Calculated properties

LiCa2Ir3 intermetallic [R-3m, #166] was studied in r²SCAN, where its unit cell volume (hexagonal axes) equals 321.1 Å³ and its number of atoms in the cell equals 18.
Within GGA-PBE, Pt2Ga intermetallic [Pnma, #62] is found to have a unit cell volume of 183.6 Å³, a number of formula units Z of 4 and a volume per atom of 15.30 Å³.
Within r²SCAN, the calcium ruthenium oxide Ca2Ru3O8 [C2/m, #12] (remark: doubtful) is found to have a unit cell volume (26 atoms) of 321.5 Å³ and a volume per atom of 12.36 Å³.
Within r²SCAN, CaIr4Ga2 intermetallic [P42/mnm, #136] is found to have a unit cell volume (14 atoms) of 231.3 Å³.
Within PBE0, the lithium lutetium oxide LiLuO2 [R-3m, #166] is found to have a unit cell volume (hexagonal axes) of 139.1 Å³ and a number of formula units Z of 3.
Within r2SCAN+D3(BJ), Sn3GeS2Se6 [Pm, #6] is found to have a unit cell volume of 295.6 Å³ and a number of formula units Z of 1.
Within r²SCAN, the yttrium iridium boride YIr2B2 [Fddd, #70] is found to have a unit cell volume (40 atoms) of 582.4 Å³ and a volume per atom of 14.56 Å³.
ScBiIn2O6 [P-6m2] was studied in GGA-PBEsol, where its unit cell volume (Z = 2) equals 280.1 Å³.
GaK2BO4 [F-43m, #216] was studied in MS2, where its unit cell volume (Z = 4) equals 428.7 Å³ and its volume per atom equals 13.40 Å³.
Mg3SeS2 [P-3m1, #164] was studied in r²SCAN, where its unit cell volume equals 111.3 Å³ and its number of atoms in the cell equals 6.
Within HSE, the praseodymium niobium oxide PrNbO4 [C2/c, #15] is found to have a unit cell volume (Z = 4) of 327.4 Å³.
Within HSE, Mg2Zn5O7 [I4/mmm] is found to have a unit cell volume of 269.6 Å³ and a number of atoms in the cell of 28.
AgNiCu2 [Cm] was studied in GGA-PBEsol, where its unit cell volume equals 99.47 Å³ and its number of formula units Z equals 2.
Within rev-vdW-DF2, hexagonal Ge2Sb2Te5 [P-3m1] is found to have a unit cell volume (9 atoms) of 276.2 Å³.
Within SevenNet-0 (machine-learned potential), K2NiF4-type VSr2O4 is found to have a unit cell volume of 191.4 Å³, a number of formula units Z of 2 and a volume per atom of 13.67 Å³.
calcite-type ScBO3 was studied in GGA-PBE, where its unit cell volume (hexagonal axes) equals 307.4 Å³ and its number of formula units Z equals 6.
KNi2Ga4 intermetallic [P4/mmm, #123] was studied in r²SCAN, where its unit cell volume equals 135.3 Å³ and its number of formula units Z equals 1.
BaSr3O8 [Cmmm, #65] was studied in r2SCAN+rVV10, where its unit cell volume equals 345.1 Å³, its number of formula units Z equals 2 and its volume per atom equals 14.38 Å³.
Within r²SCAN, Nb2CuSrO6F [I-4m2, #119] is found to have a unit cell volume of 290.8 Å³ and a number of formula units Z of 2.
Within TM, La2ZnGa [P4/mmm] is found to have a unit cell volume of 102.4 Å³ and a number of atoms in the cell of 4.
Pt27Cu5 intermetallic [I4/mmm, #139] was studied in r²SCAN, where its unit cell volume equals 944.6 Å³ and its number of atoms in the cell equals 64.
the iron oxide FeO2 [C2/m, #12] was studied in r2SCAN+U, where its unit cell volume equals 69.36 Å³, its number of formula units Z equals 2 and its volume per atom equals 11.56 Å³.
Within r²SCAN, ZrTiCu [P4/nmm] is found to have a unit cell volume (6 atoms) of 103.1 Å³.
Within r2SCAN+rVV10, the yttrium indium telluride YInTe2 [R-3m, #166] is found to have a unit cell volume (hexagonal axes) of 399.1 Å³, a number of formula units Z of 3 and a volume per atom of 33.26 Å³.
Within optB88-vdW, W2RuPt intermetallic [Pmmm, #47] is found to have a unit cell volume (4 atoms) of 61.31 Å³ and a volume per atom of 15.33 Å³.
the potassium sodium chloride KNa3Cl4 [Pm-3m, #221] was studied in r2SCAN+rVV10, where its unit cell volume equals 194.3 Å³ and its number of atoms in the cell equals 8.
SnSi4CGe4 [R3m, #160] was studied in MACE-MPA-0 (machine-learned potential), where its unit cell volume (hexagonal axes, 30 atoms) equals 621.6 Å³ and its volume per atom equals 20.72 Å³.
Within r²SCAN, LaInBi2 intermetallic [P21/m, #11] is found to have a unit cell volume of 254.7 Å³, a number of formula units Z of 2 and a volume per atom of 31.84 Å³.
Na12Co4C4O28P3S [Cm, #8] was studied in r2SCAN+U, where its unit cell volume (Z = 2) equals 1215 Å³ and its volume per atom equals 11.68 Å³.
Nb2W3Mo4 intermetallic [P-3m1, #164] was studied in r²SCAN, where its unit cell volume equals 145.4 Å³ and its number of atoms in the cell equals 9.
the lanthanum scandium silicide LaSc4Si4 [P212121, #19] was studied in r²SCAN, where its unit cell volume (Z = 4) equals 746.3 Å³ and its volume per atom equals 20.73 Å³.
Within GGA-PBEsol, TiHfCN [I41md, #109] is found to have a unit cell volume of 172.7 Å³ and a number of atoms in the cell of 16.